Q: What does r²SCAN+rVV10 give for silver magnesium tin selenide (Ag2MgSnSe4) (I-42m)?
A: The density of states effective mass for electrons is 0.11 m_0, the N_c at 300 K is 8.9e+17 cm^-3, the energy separation between the two lowest conduction bands is 2.06 eV, the hole effective mass is 0.80 m_0, the hole DOS effective mass is 1.7 m_0 and the effective density of states in the valence band at 300 K is 5.5e+19 cm^-3.

Q: What does DFT (r2SCAN) give for Cs3In5Ga4 intermetallic (I-4m2)?
A: The density of states effective mass for electrons is 0.32 m_0, the N_c at 300 K is 4.5e+18 cm^-3, the energy separation between the two lowest conduction bands is 0.52 eV, the hole effective mass is 0.31 m_0, the hole DOS effective mass is 1.2 m_0 and the effective density of states in the valence band at 300 K is 3.2e+19 cm^-3.

Task: estimate the DFT (r2SCAN) result for DyMoO4F (P21/c).
Answer: density of states effective mass for electrons 6.1 m_0, N_c at 300 K 3.8e+20 cm^-3, energy separation between the two lowest conduction bands 0.00 eV, hole effective mass 3.5 m_0, hole DOS effective mass 4.5 m_0 and effective density of states in the valence band at 300 K 2.4e+20 cm^-3

Task: estimate the DFT (r2SCAN) result for AgCuAl2S4 (I-42m).
Answer: density of states effective mass for electrons 0.26 m_0, N_c at 300 K 3.3e+18 cm^-3, energy separation between the two lowest conduction bands 0.84 eV, hole effective mass 1.4 m_0, hole DOS effective mass 2.5 m_0 and effective density of states in the valence band at 300 K 9.6e+19 cm^-3

Task: estimate the DFT (r2SCAN) result for gadolinium yttrium oxide (Gd3Y13O24) (P1).
Answer: density of states effective mass for electrons 0.47 m_0, N_c at 300 K 8e+18 cm^-3, E(next same-spin CB) − E(lowest CB) 0.44 eV, energy distance to the bottom of the conduction band of opposite spin 0.03 eV, hole effective mass 6.9 m_0 and hole DOS effective mass 6.4 m_0

Task: estimate the r²SCAN+U result for thallium calcium cobalt fluoride (Tl2CaCoF6) (R-3m).
Answer: density of states effective mass for electrons 0.76 m_0, N_c at 300 K 1.7e+19 cm^-3, E(next same-spin CB) − E(lowest CB) 0.41 eV, energy distance to the bottom of the conduction band of opposite spin 0.04 eV, hole effective mass 28 m_0 and hole DOS effective mass 26 m_0

Q: What does DFT (r2SCAN) give for cesium potassium mercury fluoride (Cs3KHg2F8) (P-3m1)?
A: The density of states effective mass for electrons is 0.81 m_0, the N_c at 300 K is 1.8e+19 cm^-3, the energy separation between the two lowest conduction bands is 1.14 eV, the hole effective mass is 7.8 m_0, the hole DOS effective mass is 16 m_0 and the effective density of states in the valence band at 300 K is 1.6e+21 cm^-3.

Task: estimate the DFT (r2SCAN) result for NaAlMo2O8 (P-3m1).
Answer: density of states effective mass for electrons 12 m_0, N_c at 300 K 1.1e+21 cm^-3, energy separation between the two lowest conduction bands 0.00 eV, hole effective mass 2.9 m_0, hole DOS effective mass 4.7 m_0 and effective density of states in the valence band at 300 K 2.5e+20 cm^-3

Q: What does r²SCAN+rVV10 give for C18H16O5 (P-1)?
A: The density of states effective mass for electrons is 13 m_0, the N_c at 300 K is 1.1e+21 cm^-3, the energy separation between the two lowest conduction bands is 0.05 eV, the hole effective mass is 8.1 m_0, the hole DOS effective mass is 11 m_0 and the effective density of states in the valence band at 300 K is 9.1e+20 cm^-3.

Task: estimate the DFT (r2SCAN) result for BaSr2Ge3O9 (P-1).
Answer: density of states effective mass for electrons 0.44 m_0, N_c at 300 K 7.2e+18 cm^-3, energy separation between the two lowest conduction bands 1.30 eV, hole effective mass 3.8 m_0, hole DOS effective mass 6.4 m_0 and effective density of states in the valence band at 300 K 4e+20 cm^-3

Task: estimate the r²SCAN+U result for uranium molybdenum oxide (UMoO4) (Cmmm).
Answer: density of states effective mass for electrons 3.6 m_0, N_c at 300 K 1.7e+20 cm^-3, E(next same-spin CB) − E(lowest CB) 0.57 eV, energy distance to the bottom of the conduction band of opposite spin 0.69 eV, hole effective mass 1.7 m_0 and hole DOS effective mass 1.2 m_0

Task: estimate the r²SCAN+rVV10 result for C12H12CoN4O4 (C2/c).
Answer: density of states effective mass for electrons 22 m_0, N_c at 300 K 2.6e+21 cm^-3, E(next same-spin CB) − E(lowest CB) 0.57 eV, hole DOS effective mass 16 m_0, effective density of states in the valence band at 300 K 1.6e+21 cm^-3 and energy offset ΔE to the next same-spin valence band 0.18 eV

Task: estimate the DFT (r2SCAN) result for lithium zirconium nitride (LiZr2N3) (Immm).
Answer: density of states effective mass for electrons 0.47 m_0, N_c at 300 K 8.1e+18 cm^-3, energy separation between the two lowest conduction bands 1.70 eV, hole effective mass 0.46 m_0, hole DOS effective mass 1.1 m_0 and effective density of states in the valence band at 300 K 3.1e+19 cm^-3

Q: What does r²SCAN+rVV10 give for K2Na3GaBr6 (C2/m)?
A: The density of states effective mass for electrons is 2.5 m_0, the N_c at 300 K is 1e+20 cm^-3, the energy separation between the two lowest conduction bands is 0.31 eV, the hole effective mass is 1.6 m_0, the hole DOS effective mass is 2.4 m_0 and the effective density of states in the valence band at 300 K is 9.4e+19 cm^-3.

Task: estimate the r²SCAN+rVV10 result for cesium bromodiiodide (CsI2Br) (Pnma).
Answer: density of states effective mass for electrons 3.3 m_0, N_c at 300 K 1.5e+20 cm^-3, energy separation between the two lowest conduction bands 0.00 eV, hole effective mass 4.8 m_0, hole DOS effective mass 9.7 m_0 and effective density of states in the valence band at 300 K 7.6e+20 cm^-3

Q: What does r²SCAN+rVV10 give for cesium uranium sulfide (Cs2US3) (C2/m)?
A: The density of states effective mass for electrons is 10 m_0, the N_c at 300 K is 8.1e+20 cm^-3, the E(next same-spin CB) − E(lowest CB) is 0.02 eV, the hole effective mass is 5.3 m_0, the hole DOS effective mass is 9.3 m_0 and the effective density of states in the valence band at 300 K is 7.1e+20 cm^-3.